First-principles data

Si6P2S9 (#215) | hybrid DFT (HSE06) | total magnetic moment per formula unit: 0.00 μB
LiMnO2 (lithium manganese(III) oxide) (#13) | revPBE | total magnetic moment per formula unit: 0.00 μB
BaPdB2O5 (C2) | DFT (r2SCAN) | total magnetic moment per formula unit: 0.00 μB
Na5P3O10·6H2O (#2) | r2SCAN+rVV10 | total magnetic moment per formula unit: 0.00 μB
CsPbI3 (cesium lead iodide) (#62) | HSE06+D3 | total magnetic moment per formula unit: 0.00 μB
intermetallic HfFe2 (#227) | hybrid DFT (HSE06) | total magnetic moment per formula unit: 3.93 μB
CuCl9 (R-3) | DFT (PBE) | total magnetic moment per formula unit: 0.00 μB
HgMn2GeO6 (R3) | hybrid DFT (HSE06) (remark: another spin order may be lower) | total magnetic moment per formula unit: 2.0 μB
Ca2BiSbO6 (#14) | DFT (r2SCAN) | total magnetic moment per formula unit: 0.00 μB
Hf4N (hafnium nitride) (#12) | DFT (r2SCAN) | total magnetic moment per formula unit: 0.00 μB
Sc3CrO6 (scandium chromium oxide) (#148) | DFT (r2SCAN) (remark: in its own antiferromagnetic order) | total magnetic moment per formula unit: 0.00 μB
Sn2GeSi (I-42d) | HSE06+D3 | total magnetic moment per formula unit: 0.00 μB
HfNb2H4 (hafnium niobium hydride) (#88) | DFT (PBEsol) | total magnetic moment per formula unit: 0.00 μB
SrTa3O6 (Immm) | r2SCANh | total magnetic moment per formula unit: 0.00 μB
Y4Te3S3 (#160) | HSE06+D3 | total magnetic moment per formula unit: 0.00 μB
Ni7V2O11 (nickel vanadium oxide) (#8) | r2SCAN+U (remark: the magnetic order is undecided) | total magnetic moment per formula unit: 4.0 μB
LaCu4Mn3O12 (Im-3) | DFT (r2SCAN) | total magnetic moment per formula unit: 0.00 μB
Rb3CrMn2P3 (rubidium chromium manganese phosphide) (#67) | r2SCAN+rVV10 | total magnetic moment per formula unit: 0.00 μB
intermetallic SrHg2Cd2 (#139) | r2SCAN+rVV10 | total magnetic moment per formula unit: 0.00 μB
Sc2CF2 (#166) | DFT (r2SCAN) | total magnetic moment per formula unit: 0.00 μB
K6NiSi2O8 (P-1) | r2SCAN+U | total magnetic moment per formula unit: 0.00 μB
Co6B (cobalt boride) (#11) | DFT (r2SCAN) (remark: the magnetic order is undecided) | total magnetic moment per formula unit: 9.82 μB
HgZnTe2 (mercury zinc telluride) (#160) | r2SCAN+rVV10 | total magnetic moment per formula unit: 0.00 μB
wurtzite aluminum phosphide | DFT (r2SCAN) | total magnetic moment per formula unit: 0.00 μB